Computed values

Task: estimate the DFT-r2SCAN result for PrGaAl [P-6m2] (remark: 4f moments left out).
Answer: magnetic moment 0.00 μB per formula unit

Q: What does DFT-r2SCAN give for Ru2Be2Ga [P4/mbm]?
A: The magnetic moment is 0.00 μB per formula unit.

Q: What does DFT-r2SCAN give for Cs2Pd3Se4 [Fmmm, no. 69]?
A: The magnetic moment is 0.00 μB per formula unit.

Q: What does PBE+U give for Cr2La2O9Si [C2/m, no. 12] (remark: another spin order may be lower)?
A: The magnetic moment is 4.00 μB per formula unit.

Q: What does r²SCAN0 give for MgCdCr4Se8 [F-43m]?
A: The magnetic moment is 12.00 μB per formula unit.

Task: estimate the DFT-r2SCAN result for BaP2 [P21/c, no. 14].
Answer: magnetic moment 0.00 μB per formula unit

Task: estimate the r²SCAN+rVV10 result for Br6CsSb [C2/c, no. 15].
Answer: magnetic moment 0.00 μB per formula unit

Q: What does r²SCAN+U give for Cu4FeO6Ti [P1, no. 1]?
A: The magnetic moment is 0.00 μB per formula unit.

Q: What does r²SCAN+U give for Zn3MnO4 [P-43m]?
A: The magnetic moment is 0.00 μB per formula unit.

Q: What does DFT-r2SCAN give for CsF3Mn [R-3m, no. 166]?
A: The magnetic moment is 0.00 μB per formula unit.

Task: estimate the DFT-HSE06 result for MgNi2Cl6 [C2/m] (remark: other calculations of this phase find no net moment).
Answer: magnetic moment 4.00 μB per formula unit

Task: estimate the r²SCAN+U result for IrNiO6Rh [P-31c, no. 163].
Answer: magnetic moment 2.00 μB per formula unit